compound  system  method  remark  lowest stable charge [e]
baddeleyite (ZrO$_{2}$)  Ga-on-Zr substitution  DFT-HSE06  shallow levels aren't counted  -1